First-principles data

Within r2SCAN, monoclinic titanium diantimonide (TiSb2) [C2/m, No. 12] is found to have a volume of the conventional unit cell of 274.3 Å³ and a number of formula units Z of 4.
Within r2SCAN+rVV10, Nb2VS4 [Pmma] is found to have a volume of the conventional unit cell of 245.4 Å³, a number of atoms in the cell of 14 and a volume per atom of 17.53 Å³.
alpha-manganese molybdate was studied in r2SCANh, where its volume of the conventional unit cell (48 atoms) equals 680.6 Å³.
Within r2SCAN, monoclinic Mg8GeSi3O16 [Pm, No. 6] is found to have a volume of the conventional unit cell (28 atoms) of 293.2 Å³.
Ga2NAs [P3m1] was studied in PET-MAD-S 1.6 (machine-learned potential), where its volume of the conventional unit cell (Z = 1) equals 66.74 Å³.
orthorhombic K4ZnP2 [C222_1, No. 20] was studied in PET-OMat-S (machine-learned potential), where its volume of the conventional unit cell (28 atoms) equals 905.4 Å³.
Within r2SCAN+rVV10, orthorhombic Tm4AsS3 [Cmmm, No. 65] is found to have a volume of the conventional unit cell of 328.2 Å³ and a number of atoms in the cell of 16.
Within PBE+D3(BJ), orthorhombic Cd2SnZnO4 [Pmm2, No. 25] is found to have a volume of the conventional unit cell (8 atoms) of 124.9 Å³ and a volume per atom of 15.61 Å³.